{"formula": "MoGeSi", "sg": "P4/nmm, #129", "xc": "DFT (r2SCAN)", "mean Bader charge (Mo) [e]": 0.37, "mean Bader charge (Ge) [e]": -0.25, "mean Bader charge (Si) [e]": -0.12}
{"formula": "Nb2ScYGe2", "sg": "P4mm, #99", "xc": "DFT (r2SCAN)", "mean Bader charge (Y) [e]": 1.56, "mean Bader charge (Sc) [e]": 1.45, "mean Bader charge (Nb) [e]": 0.40, "mean Bader charge (Ge) [e]": -1.90}
{"formula": "Y6C2ON2", "sg": "C2/m", "xc": "DFT (r2SCAN)", "mean Bader charge (Y) [e]": 1.77, "mean Bader charge (C) [e]": -2.28, "mean Bader charge (O) [e]": -1.53, "mean Bader charge (N) [e]": -2.00}
{"formula": "Bi2Ag2Na3Rb", "sg": "Pm, #6", "xc": "r2SCAN+rVV10", "mean Bader charge (Rb) [e]": 0.69, "mean Bader charge (Na) [e]": 0.80, "mean Bader charge (Ag) [e]": -0.34, "mean Bader charge (Bi) [e]": -1.21}
{"formula": "Cu5Gd3Tl2S8", "sg": "Cm, #8", "xc": "DFT (r2SCAN)", "mean Bader charge (Tl) [e]": 0.64, "mean Bader charge (Gd) [e]": 1.86, "mean Bader charge (Cu) [e]": 0.45, "mean Bader charge (S) [e]": -1.14}
{"formula": "AlGa2Ca", "sg": "Pnma, #62", "xc": "DFT (r2SCAN)", "mean Bader charge (Ca) [e]": 1.39, "mean Bader charge (Ga) [e]": -1.25, "mean Bader charge (Al) [e]": 1.12}
{"formula": "Sr3PtAu2", "sg": "Cmmm", "xc": "DFT (r2SCAN)", "mean Bader charge (Sr) [e]": 1.36, "mean Bader charge (Pt) [e]": -1.58, "mean Bader charge (Au) [e]": -1.24}
{"formula": "C10H8Br2HgN2S2", "sg": "C2/c, #15", "xc": "r2SCAN+rVV10", "mean Bader charge (N) [e]": -1.32, "mean Bader charge (H) [e]": 0.10, "mean Bader charge (Hg) [e]": 0.76, "mean Bader charge (C) [e]": 0.18, "mean Bader charge (S) [e]": 0.12, "mean Bader charge (Br) [e]": -0.48}
{"formula": "HgNO2", "sg": "P21/c, #14", "xc": "r2SCAN+rVV10", "mean Bader charge (Hg) [e]": 0.62, "mean Bader charge (N) [e]": 0.53, "mean Bader charge (O) [e]": -0.57}
{"formula": "Y2CoS2O14Te2", "sg": "P-1, #2", "xc": "r2SCAN+U", "mean Bader charge (Y) [e]": 2.35, "mean Bader charge (Co) [e]": 1.45, "mean Bader charge (Te) [e]": 2.41, "mean Bader charge (S) [e]": 4.10, "mean Bader charge (O) [e]": -1.37}
{"formula": "Fe31Si12", "sg": "P321, #150", "xc": "DFT (r2SCAN)", "mean Bader charge (Fe) [e]": 0.11, "mean Bader charge (Si) [e]": -0.29}
{"formula": "CuCsTe3", "sg": "C2/c, #15", "xc": "r2SCAN+rVV10", "mean Bader charge (Cs) [e]": 0.76, "mean Bader charge (Cu) [e]": 0.19, "mean Bader charge (Te) [e]": -0.32}
{"formula": "Tl2U3O14Te2", "sg": "P-1, #2", "xc": "DFT (r2SCAN)", "mean Bader charge (Tl) [e]": 0.86, "mean Bader charge (U) [e]": 3.05, "mean Bader charge (Te) [e]": 2.40, "mean Bader charge (O) [e]": -1.12}
{"formula": "GaY3O6", "sg": "Cmc21, #36", "xc": "DFT (r2SCAN)", "mean Bader charge (Y) [e]": 2.24, "mean Bader charge (Ga) [e]": 1.85, "mean Bader charge (O) [e]": -1.43}
{"formula": "MgCa2Rb3Cl9", "sg": "P-3m1, #164", "xc": "r2SCAN+rVV10", "mean Bader charge (Rb) [e]": 0.89, "mean Bader charge (Ca) [e]": 1.58, "mean Bader charge (Mg) [e]": 1.75, "mean Bader charge (Cl) [e]": -0.84}
{"formula": "AuIr2La5", "sg": "I4/mcm, #140", "xc": "DFT (r2SCAN)", "mean Bader charge (La) [e]": 1.17, "mean Bader charge (Ir) [e]": -1.98, "mean Bader charge (Au) [e]": -1.90}